DFT results

Calculations on VReS2Se2 (P3m1) with PBE+D3(BJ) yield a unit-cell volume (Z = 2) of 209.2 Å³.
Calculations on AlGaN2 (P4/mmm) with r2SCAN yield a unit-cell volume of 35.75 Å³, a number of formula units Z of 1 and a volume per atom of 8.936 Å³.
With r2SCAN, we obtain for Rh4NiPtZn6 (I4/mmm) a unit-cell volume of 317.9 Å³, a number of atoms in the cell of 24 and a volume per atom of 13.25 Å³.
With r2SCAN, we obtain for BeSnGe2P4 (#82) a unit-cell volume of 330.8 Å³, a number of formula units Z of 2 and a volume per atom of 20.67 Å³.
With r2SCAN, we obtain for Ni2GeSb (#59) a unit-cell volume (Z = 2) of 123.2 Å³.
Calculations on CdGeI4 (#164) with r2SCAN+rVV10 yield a unit-cell volume of 214.2 Å³ and a number of atoms in the cell of 6.
With PBEsol, we obtain for TiSiCSn (#25) a unit-cell volume (Z = 1) of 67.81 Å³ and a volume per atom of 16.95 Å³.
With r2SCAN, we obtain for RbKSiO3 (C2/m) a unit-cell volume of 410.9 Å³, a number of formula units Z of 4 and a volume per atom of 17.12 Å³.